Task: estimate the DFT-PBEsol result for ScAu2Zn [Fm-3m].
Answer: unit cell volume 271.5 Å³, number of atoms in the cell 16 and volume per atom 16.97 Å³

Q: What does DFT (r2SCAN) give for La2Ir4Sn3Ge [P-4m2]?
A: The conventional cell volume is 212.3 Å³, the number of formula units Z is 1 and the volume per atom is 21.23 Å³.